Calculated properties

ScTi2N (Cmmm) was studied in DFT-r2SCAN, where its theoretical density equals 4.25 g/cc, its E_hull (compound itself excluded from the hull) equals 77 meV/atom, its cohesion energy equals 5.57 eV/atom and its density of states at the Fermi energy equals 0.88 per eV per atom. Cu2ZnSnTeSe3 (Cm) was studied in r2SCAN + spin-orbit coupling (remark: The undoped crystal's own electrons and holes change the coefficient by 10 μV/K or more up to 10¹⁹ per cm³ at 300 K, up to 10²⁰ at 600 K and up to 10²⁰ at 900 K, and the second set's often at heavier doping and lower temperature too. Those values, of which some even have their sign reversed, hang on the overlap, and on giving electrons and holes the same relaxation time. r2SCAN can close a real gap. HSE06 gives these bands a gap of 0.48 eV), where its undoped conductivity-to-relaxation-time ratio in the third most conductive principal direction at 300 K equals 0.72 ×10¹⁸ per Ω m s, its undoped conductivity-to-relaxation-time ratio in the third most conductive principal direction at 600 K equals 2.2 ×10¹⁸ per Ω m s and its undoped conductivity-to-relaxation-time ratio in the third most conductive principal direction at 900 K equals 4.4 ×10¹⁸ per Ω m s. Within SOGGA, a substitutional gallium impurity at the tungsten site (GaW) in wolframite-type nickel tungsten oxide (substitution level 1/4) (remark: not the ground state; doubtful: it includes the strain energy of another functional's geometry) is found to have an energy of substitution of 3.9 eV. Within DFT-HSE06, Cd₄SnSiO₈ (I4̄) is found to have a theoretical electronic band gap of 2.6 eV.